| Formula | Space group | System | Theory | Remark | Density of electronic states g(E) within roughly 0.4 eV on either side of the Fermi level [states/eV per atom] |
|---|---|---|---|---|---|
| ordered Nb₃In₀.₂₅Al₀.₇₅ | Pmmm, no. 47 | ε = +1.5% along [010], all other strain components zero | vdW-DF-C09 | doubtful: the average over energy may be far from the value at the Fermi level itself, and can even change the other way | 1.210 |